{"formula": "Sc2CuO3S", "sg": "P-6m2, #187", "xc": "GGA-PBEsol", "unit cell volume [Å³]": 100.0, "number of formula units Z": 1}
{"formula": "Bi2Sb2S3Te3", "sg": "Cm, #8", "xc": "PBE+D3(BJ)", "unit cell volume (20 atoms) [Å³]": 564.4}